Calculated properties

Task: estimate the r2SCAN, harmonic result for SnMgO2F2 in Pmmm (element: Sn).
Answer: ratio of upper to lower edge energy of the lowest-energy phonon gap with the r2SCAN meta-GGA (taken as 1 if gapless) 1.02, r2SCAN zero-point vibrational energy 64.5 meV per atom, vibrational entropy S_vib at 298 K (r2SCAN) 114.0 J/(mol K), tin phonon band centre ω_av (r2SCAN) 215 cm⁻¹, r²SCAN average force constant of tin 458 N/m and r2SCAN rms vibrational amplitude of Sn per Cartesian direction at 0 K 0.0303 Å

Task: estimate the PBEsol+DMFT result for the (0001) surface of rhombohedral Ni3Se2 in R32 (9.5 Å film).
Answer: electronic specific heat coefficient 16.850 mJ/(mol K²)